With r²SCAN+rVV10, we obtain for Rb2MnCrS4 (Fddd) a nearest neighbours (Cr–S) of 2.18 Å, a nearest neighbours (Mn–S) of 2.36 Å and a nearest neighbours (Rb–S) of 3.40 Å.
Calculations on LiNiScF6 (P42nm) with r²SCAN+U yield a nearest neighbours (Ni–F) of 2.00 Å, a nearest neighbours (Li–F) of 2.02 Å and a nearest neighbours (Sc–F) of 2.02 Å.
With r²SCAN, we obtain for IrSi3P3 (P21) a nearest neighbours (Si–P) of 2.23 Å and a nearest neighbours (Ir–Si) of 2.31 Å.
With r²SCAN, we obtain for Ca5Pd6Ag (Immm) a nearest neighbours (Ca–Pd) of 2.86 Å and a nearest neighbours (Pd–Ag) of 2.91 Å.
With r²SCAN, we obtain for Ta2Ni3Si (R-3m) a nearest neighbours (Ni–Si) of 2.36 Å and a nearest neighbours (Ta–Ni) of 2.77 Å.
With r²SCAN+rVV10, we obtain for Sn3SbTe4 (I4/mmm) a nearest neighbours (Sb–Te) of 3.12 Å and a nearest neighbours (Sn–Te) of 3.14 Å.
With r²SCAN, we obtain for Ra2LuSbO6 (Fm-3m) a nearest neighbours (Sb–O) of 2.01 Å, a nearest neighbours (Lu–O) of 2.22 Å and a nearest neighbours (Ra–O) of 2.99 Å.
Calculations on LiSr2Ge3 (Fddd) with r²SCAN yield a nearest neighbours (Ge–Ge) of 2.49 Å, a nearest neighbours (Li–Ge) of 2.51 Å and a nearest neighbours (Sr–Ge) of 3.31 Å.